Calculated properties

According to r2SCAN+U, BiMn<sub>2</sub>O<sub>6</sub> [P-31m, #162] has a net magnetic moment of 5.34 μB/formula unit.